Calculations on orthorhombic Sr<sub>3</sub>InP<sub>3</sub> in Pnma with hybrid DFT (HSE06) yield a computed E<sub>g</sub> (direct) of 1.47 eV.

Calculations on triclinic C<sub>7</sub>H<sub>14</sub>MnO<sub>12</sub> in P-1 with hybrid DFT (HSE06) yield a computed E<sub>g</sub> (direct) of 3.10 eV.

Calculations on rhombohedral Ca<sub>3</sub>MgTeSeBr<sub>4</sub> in R3m with HSE06+D3 yield a computed E<sub>g</sub> (direct) of 3.36 eV and a density of 3.92 g/cm³.

Calculations on TlSrScBr6 in P-31c with hybrid DFT (HSE06) yield a computed E<sub>g</sub> (direct) of 3.90 eV, a computed fundamental gap including spin–orbit effects of 3.68 eV and a computed minimum direct band gap with spin-orbit coupling of 3.77 eV.

Calculations on monoclinic NpO(AsO<sub>4</sub>) in C2/c with DFT (r2SCAN) yield a computed E<sub>g</sub> (direct) of 1.15 eV and a computed fundamental gap including spin–orbit effects of 0.76 eV.

With hybrid DFT (HSE06), we obtain for RbNa3SnO4 in I41/a a computed E<sub>g</sub> (direct) of 3.99 eV, a computed fundamental gap including spin–orbit effects of 3.97 eV and a computed minimum direct band gap with spin-orbit coupling of 3.97 eV.

Calculations on monoclinic KVHSe<sub>2</sub>O<sub>7</sub> in P2<sub>1</sub>/m with r²SCAN+U yield a computed E<sub>g</sub> (direct) of 2.17 eV.

With hybrid DFT (HSE06), we obtain for tetragonal K<sub>2</sub>TlGaO<sub>4</sub> in I-4 a computed E<sub>g</sub> (direct) of 2.80 eV and a computed fundamental gap including spin–orbit effects of 2.80 eV.

Calculations on orthorhombic Y<sub>3</sub>BiO<sub>7</sub> in Cmcm with hybrid DFT (HSE06) yield a computed E<sub>g</sub> (direct) of 3.12 eV.

With r²SCAN+rVV10, we obtain for In2AsN in Pna21 a computed E<sub>g</sub> (direct) of 0.15 eV.

Calculations on NaCaYH6 in P-6 with hybrid DFT (HSE06) yield a computed E<sub>g</sub> (direct) of 4.67 eV and a computed fundamental gap including spin–orbit effects of 4.17 eV.

With hybrid DFT (HSE06), we obtain for Bi4V2O11 in Cm a computed E<sub>g</sub> (direct) of 3.77 eV, a computed fundamental gap including spin–orbit effects of 3.41 eV and a computed minimum direct band gap with spin-orbit coupling of 3.51 eV.